DFT results

When orthorhombic Cu2ZnGeSe4 in Ama2, No. 40 is calculated with DFT (r2SCAN), the energy relative to the I-42m ordering is 0.583 meV atom⁻¹.